First-principles data

Task: estimate the r²SCAN result for full-Heusler Ru2TiSn(100) surface (outermost layer a half-occupied layer of Ru, subsurface TiSn).
Answer: azimuthally averaged tensile surface stress 2.0 N/m

Task: estimate the r²SCAN result for Pd6GaTe [P4/mmm].
Answer: CIELAB lightness L* 84, colour parameter a* 1, colour coordinate b* 1 and C*ab 1

Q: What does r²SCAN+rVV10 give for K4BeP2 [R-3m, rhombohedral]?
A: The root-mean-square displacement of potassium along the c axis at 298 K is 0.196 Å, the root-mean-square displacement of potassium perpendicular to the c axis at 298 K is 0.163 Å, the root-mean-square displacement of beryllium along the c axis at 298 K is 0.136 Å, the root-mean-square displacement of beryllium perpendicular to the c axis at 298 K is 0.132 Å, the root-mean-square displacement of phosphorus along the c axis at 298 K is 0.132 Å and the root-mean-square displacement of phosphorus perpendicular to the c axis at 298 K is 0.155 Å.

Q: What does r²SCAN give for YThFe4B4 [P4/mmm, tetragonal]?
A: The ρ_calc is 7.81 g cm⁻³, the decomposition energy ΔEd (compound minus competing phases) is 61 meV per atom, the crystal binding energy relative to isolated atoms is 5.65 eV atom⁻¹ and the DOS at EF is 0.44 per eV per atom.